Simulation summary

Task: estimate the DFT (PBEsol) result for BaMgPH [P63mc] (-2% biaxial strain in the (0001) plane).
Answer: lowest optical phonon at the zone centre (negative if imaginary) 68.48 cm⁻¹, mean electronic relative permittivity 7.190 and long-wavelength refractive index (mean over directions) 2.681

Task: estimate the r2SCAN meta-GGA result for Hf4InGaP2 [P-6m2].
Answer: electrons per atom (filled shells, Hf 5d) 3.1, band centre from the Fermi level (filled shells, Hf 5d) -2.86 eV, electrons per atom (filled shells, In 5s) 1.2, band centre from the Fermi level (filled shells, In 5s) -5.60 eV, electrons per atom (filled shells, In 5p) 2.2 and band centre from the Fermi level (filled shells, In 5p) -2.48 eV

Task: estimate the r2SCAN+rVV10 result for a (311)-oriented Rb2CdPb surface [#63] (remark: perhaps lowered by a distortion).
Answer: surface energy 0.41 J/m2

Task: estimate the r2SCAN meta-GGA result for a (012)-oriented La4NiN2 surface [#63].
Answer: work function 2.94 eV